Crystal; Symmetry; Case; Theory; γ_el [mJ/(mol K²)]
Rh3Ni; R-3m, rhombohedral; with the lattice vectors of Co3Ni; PBEsol+DMFT; 16.336
Ti2NbRh3(110) slab; P4/mmm, tetragonal; 4.1 Å thick film; PBEsol+DMFT; 23.130
ordered Ta0.5Nb0.5C; Pmmn, orthorhombic; -; PBEsol+DMFT; 1.490
YNiGeSi; Cmcm, orthorhombic; -; PBEsol+DMFT; 3.652
TiCu2Pd; P4/mmm, tetragonal; -; PBEsol+DMFT; 29.324
VRuCu2; P4/mmm, tetragonal; -; PBEsol+DMFT; 10.184
WNi4; R-3m, rhombohedral; -; PBEsol+DMFT; 51.85
RhAgCuAl5; P3m1, trigonal; -; PBEsol+DMFT; 5.968